Simulation summary

At the PBEsol level, Cd₃Hg₂Se₂Te₃ in Cm shows a unit cell volume of 637.4 Å³ and a number of formula units Z of 2.
At the MACE-MPA-0+D3(BJ) (machine-learned potential) level, Ba₂OTe in P4/nmm shows a unit-cell volume (Z = 2) of 256.2 Å³ and a volume per atom of 32.03 Å³.
At the WC level, PbSn in P6₃/mmc shows a unit cell volume (Z = 2) of 126.6 Å³ and a volume per atom of 31.66 Å³.
At the r2SCAN level, MnTe₂ in Pnnm shows a volume of the unit cell of 171.1 Å³ and a number of atoms in the cell of 6.
At the r2SCAN level, Er₂SnS₅ in Imm2 shows a unit cell volume (Z = 2) of 411.4 Å³.
According to r2SCAN+rVV10, alpha-SnS has a unit cell volume (8 atoms) of 196.5 Å³.
At the LDA level, PdBaAs in P6̄m2 shows a unit cell volume (Z = 1) of 74.16 Å³ and a volume per atom of 24.72 Å³.
At the r2SCAN level, Hf₂Pt₂GaBi in Fdd2 shows a volume of the unit cell of 1006 Å³, a number of atoms in the cell of 48 and a volume per atom of 20.95 Å³.
According to r2SCAN+rVV10, C₂₀H₂₀AsF₆O₄S₁₂ in P1̄ has a cell volume of 734.0 Å³ and a number of atoms in the cell of 63.
At the r2SCAN level, Pu₂TeF₄ in R3̄m shows a cell volume V (hexagonal axes, 21 atoms) of 359.7 Å³.
At the r2SCAN level, Nb₂CN in Cmc2₁ shows a volume of the conventional unit cell of 178.9 Å³ and a number of atoms in the cell of 16.
At the PBEsol level, MnSb₂O₆ in P3̄1m shows a volume of the conventional unit cell of 108.8 Å³ and a number of formula units Z of 1.